Computed values

Crystal & Symmetry & Theory & Result \\
\hline
fluorite-type lanthanum dihydride & Fm$\bar{3}$m & hybrid DFT (HSE06) & cell volume V (Z = 4) 180.5 Å³ \\
Ni$_2$ScLi$_3$ & Pm & DFT (r2SCAN) & unit cell volume 375.1 Å³; number of atoms in the cell 24 \\